First-principles data

[r2SCAN] ZrAu4Al2 (space group Pnma): electronic density of states at the Fermi level N(E_F) = 0.36 per eV per atom
[r2SCAN] a-ZrO2–largely disordered Cu3La interface, with 7 O/nm² at the interface (remark: a learned potential made the glass; this method failed its lab check): effective work function = 3.769 eV